First-principles data

compound, space group, functional, calculated E_onset − Eg [eV], "E_onset (direct absorption, α = 10/μm) [eV]", direct absorption coefficient at 589 nm [per μm], photovoltaic efficiency limit of a 0.5 μm film from direct optical transitions [%]
monoclinic MnMgAg₂O₄, P2/m, r²SCAN+U shifted to the HSE06 gap, 0.56, 2.36, 0.00, 12.2
triclinic Ag₅AsSe₄, P1, r²SCAN+rVV10 shifted to the HSE06 gap, 0.43, 2.22, 3.8, 21.7